DFT results

1. chromium silicon telluride [R-3]: r2SCAN+rVV10 rms atomic displacement of chromium per Cartesian direction at 298 K 0.100 Å, rms atomic displacement of silicon per Cartesian direction at 298 K 0.106 Å, rms atomic displacement of tellurium per Cartesian direction at 298 K 0.104 Å
2. BaPdV2O8 [P-3]: r²SCAN rms atomic displacement of barium per Cartesian direction at 298 K 0.108 Å, rms atomic displacement of palladium per Cartesian direction at 298 K 0.069 Å, rms atomic displacement of vanadium per Cartesian direction at 298 K 0.077 Å, rms atomic displacement of oxygen per Cartesian direction at 298 K 0.105 Å